First-principles data

Task: estimate the DFT (LDA) result for orthorhombic InGa2P2As (space group Imm2).
Answer: unit cell volume 263.2 Å³ and number of formula units Z 2

Task: estimate the PET-OMat-S (machine-learned potential) result for tetragonal Lu3Ni2O6 (space group I4/mmm).
Answer: unit cell volume (22 atoms) 253.8 Å³ and volume per atom 11.54 Å³

Task: estimate the r²SCAN+U, at 300 K with vibrations result for ilmenite (FeTiO3).
Answer: unit cell volume (hexagonal axes, Z = 6) 322.2 Å³

Task: estimate the DFT-r2SCAN result for cubic Ca3NCl3 (space group I4132).
Answer: unit cell volume (Z = 8) 1236 Å³

Q: What does DFT-PBE give for trigonal Ir2RhAg (space group P3m1)?
A: The unit cell volume (4 atoms) is 60.40 Å³.

Q: What does DFT-PBEsol give for Sc3In3TiSe8 (space group R-3m)?
A: The unit cell volume (hexagonal axes, Z = 3) is 1100 Å³.

Q: What does r²SCAN+U give for tetragonal PaPuO4 (space group I41/amd)?
A: The unit cell volume is 324.7 Å³, the number of formula units Z is 4 and the volume per atom is 13.53 Å³.

Q: What does DFT-PBEsol give for Sn2AsS (space group R-3m)?
A: The unit cell volume (hexagonal axes, 12 atoms) is 279.4 Å³.

Q: What does DFT-PBEsol give for orthorhombic InBiTe (space group Pnma)?
A: The unit cell volume (12 atoms) is 398.6 Å³.

Q: What does PET-MAD-S 1.6+D3(BJ) (machine-learned potential) give for trigonal SnZnS2 (space group P3m1)?
A: The unit cell volume is 189.6 Å³ and the number of atoms in the cell is 8.

Task: estimate the r²SCAN+rVV10 result for triclinic YPdF6 (space group P-1).
Answer: unit cell volume 112.2 Å³ and number of atoms in the cell 8

Q: What does PET-OMAD-S (machine-learned potential) give for monoclinic Ge4Si7C (space group Pm)?
A: The unit cell volume (12 atoms) is 226.3 Å³.

Q: What does DFT-r2SCAN give for rhombohedral Li2GeTeO6 (space group R3)?
A: The unit cell volume (hexagonal axes, 30 atoms) is 311.4 Å³.

Task: estimate the r²SCAN+rVV10 result for tetragonal Ba2SrLaZr2Ti2N8 (space group P4mm).
Answer: unit cell volume 257.9 Å³ and number of atoms in the cell 16

Task: estimate the PET-OMat-S (machine-learned potential) result for cubic perovskite BaRuO3.
Answer: unit cell volume 66.43 Å³, number of formula units Z 1 and volume per atom 13.29 Å³

Task: estimate the DFT-r2SCAN result for monoclinic Lu6Th2V5Re3B32 (space group Pm).
Answer: unit cell volume (48 atoms) 486.7 Å³

Q: What does DFT-PBEsol give for spherocobaltite (CoCO3)?
A: The unit cell volume (hexagonal axes, 30 atoms) is 270.2 Å³ and the volume per atom is 9.006 Å³.

Task: estimate the vdW-DF-cx result for tetragonal ScPt2Ag (space group I4/mmm).
Answer: unit cell volume (8 atoms) 130.1 Å³

Q: What does DFT-PBEsol give for LaCuSn (space group F-43m)?
A: The unit cell volume is 293.4 Å³, the number of formula units Z is 4 and the volume per atom is 24.45 Å³.

Q: What does MACE-MPA-0 (machine-learned potential) give for ScZnGaO4 (space group R3m)?
A: The unit cell volume (hexagonal axes, 21 atoms) is 254.2 Å³.

Task: estimate the r²SCAN+rVV10 result for rhombohedral Y8AsTe4Se3 (space group R-3m).
Answer: unit cell volume (hexagonal axes) 1267 Å³ and number of formula units Z 3

Task: estimate the r²SCAN+rVV10 result for cubic PdBiPo (space group P213).
Answer: unit cell volume 314.0 Å³ and number of atoms in the cell 12

Q: What does DFT-PBE give for tetragonal CoCu2Al (space group P4/mmm)?
A: The unit cell volume (Z = 1) is 49.17 Å³.

Q: What does DFT-r2SCAN give for Zr3RuS6 (space group R-3)?
A: The unit cell volume (hexagonal axes, Z = 3) is 584.1 Å³ and the volume per atom is 19.47 Å³.